Simulation summary

r2SCAN+rVV10 predicts that tetragonal LaVO4 in I41/amd has a cell volume V of 361.2 Å³ and a number of formula units Z of 4.
DFT-r2SCAN gives gadolinium platinum germanide (GdPt<sub>3</sub>Ge) in P4mm, no. 99 a unit-cell volume (Z = 1) of 93.79 Å³.
HSEsol predicts that intermetallic Mg<sub>5</sub>ZrTa<sub>3</sub> in Imm2, no. 44 has a cell volume (18 atoms) of 363.1 Å³.
r2SCAN+rVV10 predicts that iron aluminum silicide (Fe<sub>4</sub>AlSi<sub>5</sub>) in Pmma, no. 51 has a volume of the conventional unit cell of 232.8 Å³ and a number of formula units Z of 2.
PET-MAD-S 1.6+D3(BJ) (machine-learned potential) gives rubidium silver platinum fluoride (RbAgPtF<sub>6</sub>) in P312, no. 149 a unit-cell volume (Z = 1) of 171.9 Å³ and a volume per atom of 19.10 Å³.
DFT (LDA) predicts that K4CuCrS4 in I222 has a cell volume (Z = 2) of 474.3 Å³ and a volume per atom of 23.72 Å³.
SOGGA predicts that intermetallic Ta<sub>3</sub>Ti<sub>3</sub>In<sub>2</sub> in I4mm, no. 107 has a unit cell volume (Z = 2) of 285.4 Å³.
DFT-PBEsol predicts that rutile SnO2 in P42/mnm has a unit-cell volume (6 atoms) of 73.21 Å³.
DFT-r2SCAN predicts that cesium iodate in R3m, no. 160 has a unit cell volume (hexagonal axes) of 309.3 Å³, a number of atoms in the cell of 15 and a volume per atom of 20.62 Å³.
PET-OMAD-S (machine-learned potential) gives HfZrC2 in P4/mmm a cell volume V of 49.94 Å³ and a number of atoms in the cell of 4.
rVV10 predicts that fluorine in C2/m, no. 12 has a cell volume (4 atoms) of 55.51 Å³ and a volume per atom of 13.88 Å³.
DFT-r2SCAN gives lithium barium silver phosphide (LiBa<sub>2</sub>AgP<sub>2</sub>) in P-6m2, no. 187 a volume of the unit cell (6 atoms) of 156.6 Å³.
rev-vdW-DF2 gives tungsten rhenium telluride (WReTe<sub>4</sub>) in P-6m2, no. 187 a unit cell volume of 154.1 Å³ and a number of formula units Z of 1.
SevenNet-l3i5 (machine-learned potential) gives ZnCd<sub>5</sub>S<sub>5</sub>Se in P2, no. 3 a volume of the unit cell of 308.1 Å³, a number of atoms in the cell of 12 and a volume per atom of 25.67 Å³.
DFT-r2SCAN predicts that Hg<sub>2</sub>CuBSe<sub>2</sub>S<sub>2</sub> in Pmn2<sub>1</sub>, no. 31 has a volume of the unit cell (Z = 2) of 335.3 Å³.
DFT-PBEsol gives VFePd3Ni3 in P-4m2 a cell volume of 99.39 Å³, a number of atoms in the cell of 8 and a volume per atom of 12.42 Å³.
DFT-r2SCAN gives Sr2MnReN4 in Pmmn a unit cell volume of 252.0 Å³, a number of formula units Z of 2 and a volume per atom of 15.75 Å³.
PET-OMat-S+D3(BJ) (machine-learned potential) predicts that ScSbSe<sub>2</sub>Te in R3m, no. 160 has a unit-cell volume (hexagonal axes) of 393.3 Å³, a number of formula units Z of 3 and a volume per atom of 26.22 Å³.
DFT-PBE predicts that rock-salt LaN in Fm-3m has a cell volume (8 atoms) of 149.5 Å³.
DFT-PBE gives strontium tin titanium sulfide (SrSnTi<sub>2</sub>S<sub>6</sub>) in P4/mmm, no. 123 a unit cell volume of 216.1 Å³ and a number of atoms in the cell of 10.
PET-OMat-S (machine-learned potential) predicts that yttrium palladium arsenide (YPd<sub>2</sub>As<sub>2</sub>) in P-3m1, no. 164 has a unit cell volume of 100.4 Å³, a number of formula units Z of 1 and a volume per atom of 20.08 Å³.
r2SCAN+U predicts that Ca2FeTaO6 in P21/c has a unit cell volume of 234.0 Å³, a number of atoms in the cell of 20 and a volume per atom of 11.70 Å³.
r2SCAN+U predicts that rubidium plutonium bromide (RbPuBr<sub>3</sub>) in Pnma, no. 62 has a unit cell volume of 707.4 Å³ and a number of atoms in the cell of 20.
DFT-r2SCAN predicts that cubic strontium molybdate(IV) has a volume of the unit cell (Z = 1) of 62.65 Å³ and a volume per atom of 12.53 Å³.